vdW-DF3-opt2 gives HfTiFe3Sb2 (space group R3m) a conventional cell volume (hexagonal axes) of 321.0 Å³, a number of atoms in the cell of 21 and a volume per atom of 15.29 Å³.
r²SCAN+rVV10 predicts that RbGdSeS (space group R3m, rhombohedral) has a conventional cell volume (hexagonal axes) of 349.4 Å³ and a number of atoms in the cell of 12.
r²SCAN predicts that HgZn2Te3 (space group Imm2, orthorhombic) has a conventional cell volume (Z = 2) of 367.9 Å³.
r²SCAN+rVV10 gives Y5HfN6 (space group C2/m, monoclinic) a conventional cell volume of 333.6 Å³ and a number of formula units Z of 2.
HSE gives LuIn2Al (space group P4/mmm) a conventional cell volume of 88.69 Å³ and a number of atoms in the cell of 4.
r²SCAN gives W2MoReC4 (space group P3m1, trigonal) a conventional cell volume of 82.16 Å³, a number of formula units Z of 1 and a volume per atom of 10.27 Å³.
Stillinger-Weber (force field) predicts that Cd2SeTe (space group R3m) has a conventional cell volume (hexagonal axes) of 368.7 Å³ and a number of formula units Z of 3.
SevenNet-l3i5 (machine-learned potential) predicts that LiScTi2O6 (space group Pmc21) has a conventional cell volume of 209.0 Å³ and a number of atoms in the cell of 20.